Calculated properties

crystal & space group & functional & remark & total spin moment per formula unit [μB] \\
\hline
LaUTiO6 & P-31c, #163 & r2SCAN+U & - & 1.00 \\
Fe6SiSn2 & P-62m, #189 & SCAN & - & 13.36 \\
Cs2Ta3Br9 & C2/m, #12 & r²SCAN & - & 0.00 \\
Sc4GeS2 & R-3m, #166 & r²SCAN & - & 1.46 \\
MnNiZn3Cd3 & Amm2, #38 & r²SCAN & another spin order may be lower & 3.62 \\
Cs2CaSnCl6 & P4, #75 & r2SCAN+rVV10 & - & 0.00 \\
distorted rutile CrF2 & - & PBE & - & 0.00 \\
ThFe2GeC & Cmcm & r²SCAN & - & 0.00 \\
In9Sn7PTe15 & R-3m, #166 & r2SCAN+rVV10 & - & 0.00 \\
Mn3Pd5 & Cmmm, #65 & PBE & - & 4.06 \\
YbNi4Zn & F-43m, #216 & LDA & doubtful; 4f moments left out & 0.00 \\
B4AsP3 & I-42m, #121 & HSE06 & - & 0.00 \\
Mn2NiPd & P4/mmm, #123 & optB86b-vdW & - & 0.00 \\
FeTiRuO6 & P21 & r2SCAN+U & - & 0.00 \\
orthorhombic CaMnO3 & - & LAK & not the ground state & 3.0 \\
U3BiN & Pm-3m, #221 & r2SCAN+rVV10 & - & 10.28 \\
MnSn2 & P4/mmm, #123 & r²SCAN & not the ground state & 3.90 \\
LiCu2 & Fd-3m, #227 & r²SCAN & - & 0.00 \\
PtNi7 & P-6m2, #187 & HSE06 & another spin order may be lower & 6.70 \\
NiIr & Pmma & r²SCAN & - & 0.00 \\
Na2FeRhO4 & P2/m, #10 & r2SCAN+U & - & 0.00 \\
ZrTiPd & Amm2, #38 & r²SCAN & the magnetic order is undecided & 0.26 \\
CrFe2Pt4 & P4/mmm, #123 & r²SCAN & the magnetic order is undecided & 0.00 \\
Ag2Nb2MoO8F2 & Aem2 & r2SCAN+rVV10 & - & 0.00 \\